Calculated properties

When Zn4Ga6Al5In in C2/m is calculated with HSE06 (remark: doubtful: it includes the strain energy of another functional's geometry), the Zn₂Ga₃Al₃–Zn₂Ga₃In₃ mixing energy (Immm endmembers as reference) is 22.90 meV/atom.